Simulation summary

Within r2SCAN, Hf4Ir7Si6 (Im-3m) is found to have a unit cell volume (Z = 2) of 516.8 Å³ and a volume per atom of 15.20 Å³. MgHfNiPd (#35) was studied in SOGGA, where its unit cell volume (24 atoms) equals 383.5 Å³. CsCl-type ScZn was studied in r2SCAN+SOC, where its unit cell volume equals 36.92 Å³ and its number of formula units Z equals 1. Within PET-OMAD-S (machine-learned potential), In₃Sb₂As (#156) is found to have a unit cell volume of 194.6 Å³ and a number of formula units Z of 1. VOF2 (P4/nmm) was studied in r2SCAN+rVV10, where its unit cell volume equals 109.4 Å³ and its number of atoms in the cell equals 8. Within PET-OMAD-S (machine-learned potential), AlIn2P2As (I-4m2) is found to have a unit cell volume of 293.5 Å³, a number of formula units Z of 2 and a volume per atom of 24.46 Å³. Within r2SCAN, GdCuO₂ (#166) is found to have a unit cell volume (hexagonal axes, Z = 3) of 192.0 Å³. Within r2SCAN, BaAg₂Pb (#59) is found to have a unit cell volume of 231.5 Å³ and a number of atoms in the cell of 8. YCd₄O(BO₃)₃ (#8) was studied in revPBE+D3, where its unit cell volume equals 435.2 Å³, its number of atoms in the cell equals 36 and its volume per atom equals 12.09 Å³. Within r2SCAN, LaRu₃B₂ (#191) is found to have a unit cell volume (Z = 1) of 81.39 Å³ and a volume per atom of 13.56 Å³. ordered Cd₀.₅Hg₀.₅Se (#160) was studied in PBE+D3+SOC, where its unit cell volume (hexagonal axes, 12 atoms) equals 340.6 Å³ and its volume per atom equals 28.38 Å³. Within PBEsol, Mg₃Cu₃Ag₂ (#21) is found to have a unit cell volume of 243.5 Å³ and a number of atoms in the cell of 16. Mg₉W₄Mo₄(OH)₂N₁₆ (#164) was studied in r2SCAN+rVV10, where its unit cell volume (Z = 1) equals 344.1 Å³ and its volume per atom equals 9.300 Å³. Within r2SCAN, WAu₃ (#225) is found to have a unit cell volume of 271.4 Å³ and a number of atoms in the cell of 16. Within PET-OMAD-S (machine-learned potential), Re7Os (P-6m2) is found to have a unit cell volume (8 atoms) of 115.7 Å³. Within SevenNet-0 (machine-learned potential), LaIn₃ (#221) is found to have a unit cell volume of 110.6 Å³, a number of formula units Z of 1 and a volume per atom of 27.64 Å³. Within rev-vdW-DF2, SnMoSe4 (P2/m) is found to have a unit cell volume of 140.9 Å³, a number of atoms in the cell of 6 and a volume per atom of 23.48 Å³. Within r2SCAN+rVV10, Ag₂InSe₂S (#9) is found to have a unit cell volume (Z = 4) of 615.4 Å³. ordered Zr₀.₇₅Ti₀.₂₅O₂ (#8) was studied in r2SCAN, where its unit cell volume (24 atoms) equals 339.7 Å³. Within PBEsol, Pt₅Se₂S₂ (#7) is found to have a unit cell volume (Z = 2) of 313.4 Å³ and a volume per atom of 17.41 Å³. Within r2SCAN, Rb₂TcF₆ (#164) is found to have a unit cell volume of 147.5 Å³, a number of formula units Z of 1 and a volume per atom of 16.39 Å³. Within MACE-MPA-0 (machine-learned potential), Co2CuAl5 (Pm) is found to have a unit cell volume (Z = 1) of 105.4 Å³ and a volume per atom of 13.18 Å³. Within EAM (force field), Pt₃Cu₇ (#38) is found to have a unit cell volume (20 atoms) of 243.4 Å³. Within PET-OMAD-S (machine-learned potential), HfZrNbN₃ (#156) is found to have a unit cell volume (6 atoms) of 67.30 Å³ and a volume per atom of 11.22 Å³.